Simulation summary

r2SCAN predicts that TiPdAs (P-62m) has a dNN(Pd–As) of 2.46 Å and a dNN(Ti–As) of 2.69 Å. r2SCAN+rVV10 gives HfNa2Sc2Se6 (No. 12) a dNN(Hf–Se) of 2.67 Å, a dNN(Sc–Se) of 2.71 Å and a dNN(Na–Se) of 2.95 Å. r2SCAN predicts that AlMnY (No. 62) has a dNN(Mn–Al) of 2.65 Å and a dNN(Y–Mn) of 3.12 Å. r2SCAN predicts that Cu3(PO4)2 (R3) has a dNN(P–O) of 1.47 Å and a dNN(Cu–O) of 1.90 Å. r2SCAN gives ordered Sc3In0.5Ga0.5 (No. 123) a dNN(Sc–Ga) of 3.11 Å, a minimum Sc–Sc interatomic distance of 3.11 Å and a dNN(Sc–In) of 3.15 Å. r2SCAN gives AgOSc3 (No. 63) a dNN(Sc–O) of 2.25 Å and a dNN(Sc–Ag) of 2.84 Å. r2SCAN+rVV10 predicts that C9H10N2S (No. 2) has a dNN(C–H) of 1.08 Å, a dNN(C–N) of 1.33 Å and a dNN(C–S) of 1.67 Å. r2SCAN gives Pt2NiSn (P4/mmm) a dNN(Pt–Ni) of 2.77 Å and a dNN(Pt–Sn) of 2.77 Å. r2SCAN predicts that Ga5NiRh4 (No. 123) has a dNN(Ni–Ga) of 2.51 Å and a dNN(Rh–Ga) of 2.59 Å. r2SCAN+rVV10 predicts that La4P5Sr (No. 71) has a dNN(La–P) of 2.95 Å and a dNN(Sr–P) of 3.03 Å. r2SCAN gives AgAuMg3 (No. 12) a dNN(Mg–Au) of 2.75 Å and a dNN(Mg–Ag) of 2.84 Å. r2SCAN predicts that AuCsN12 (No. 15) has a minimum N–N interatomic distance of 1.14 Å, a dNN(Au–N) of 2.04 Å and a dNN(Cs–N) of 3.27 Å. r2SCAN+rVV10 gives Cs2Se5Th2 (No. 64) a dNN(Th–Se) of 2.90 Å and a dNN(Cs–Se) of 3.60 Å. r2SCAN gives F5K2Na2 (No. 12) a minimum F–F interatomic distance of 2.18 Å, a dNN(Na–F) of 2.20 Å and a dNN(K–F) of 2.51 Å. r2SCAN predicts that Ni5TeZn (No. 123) has a minimum Ni–Ni interatomic distance of 2.48 Å, a dNN(Ni–Zn) of 2.48 Å and a dNN(Ni–Te) of 2.53 Å. r2SCAN gives GeNdRh (No. 62) a dNN(Rh–Ge) of 2.52 Å and a dNN(Nd–Rh) of 3.02 Å. r2SCAN gives H6Li2O6Sn (No. 14) a dNN(O–H) of 0.97 Å, a dNN(Li–O) of 1.92 Å and a dNN(Sn–O) of 2.05 Å. r2SCAN gives AgBa2F2O2 (No. 139) a dNN(Ag–O) of 2.15 Å and a dNN(Ba–F) of 2.66 Å. r2SCAN predicts that Sc4WRu5 (P4/mmm) has a dNN(W–Ru) of 2.67 Å and a dNN(Sc–Ru) of 2.69 Å. r2SCAN gives Cu2Ga2TeS3 (C2) a dNN(Cu–S) of 2.30 Å, a dNN(Ga–S) of 2.31 Å and a dNN(Cu–Te) of 2.56 Å. r2SCAN gives Al3Au5Y2 (No. 36) a dNN(Au–Al) of 2.54 Å and a dNN(Y–Au) of 3.02 Å. r2SCAN+rVV10 gives ordered EuI0.5Br1.5 (No. 186) a dNN(Eu–Br) of 3.01 Å and a dNN(Eu–I) of 3.23 Å. r2SCAN predicts that La3Ni7Rh2 (R-3m) has a minimum Ni–Ni interatomic distance of 2.51 Å, a dNN(Ni–Rh) of 2.53 Å, a dNN(La–Ni) of 2.89 Å and a dNN(La–Rh) of 2.92 Å. r2SCAN+rVV10 predicts that Rb2NpPuBr8 (P-1) has a dNN(Pu–Br) of 2.81 Å, a dNN(Np–Br) of 2.82 Å and a dNN(Rb–Br) of 3.33 Å. r2SCAN+rVV10 predicts that AlBa2Cu2 (No. 166) has a dNN(Cu–Al) of 2.51 Å and a dNN(Ba–Cu) of 3.07 Å. r2SCAN predicts that GaMgRhTi (No. 216) has a dNN(Mg–Ga) of 2.69 Å, a dNN(Mg–Ti) of 2.69 Å and a dNN(Ti–Rh) of 2.69 Å. r2SCAN+rVV10 predicts that CuLaRaTe3 (No. 63) has a dNN(Cu–Te) of 2.66 Å, a dNN(La–Te) of 3.13 Å and a dNN(Ra–Te) of 3.55 Å. r2SCAN+U predicts that CoPdO4 (P21/c) has a dNN(Co–O) of 1.86 Å and a dNN(Pd–O) of 1.95 Å. r2SCAN+rVV10 gives BiRuV (No. 129) a dNN(V–Ru) of 2.57 Å and a dNN(Ru–Bi) of 2.93 Å. r2SCAN gives AlPt5Sc (No. 123) a dNN(Pt–Al) of 2.51 Å and a dNN(Sc–Pt) of 2.80 Å. r2SCAN+rVV10 gives Am2RaS8Si2 (No. 9) a dNN(Si–S) of 2.11 Å, a dNN(Am–S) of 2.76 Å and a dNN(Ra–S) of 3.12 Å. r2SCAN gives Al2HfNi (No. 63) a dNN(Ni–Al) of 2.39 Å and a dNN(Hf–Ni) of 2.60 Å.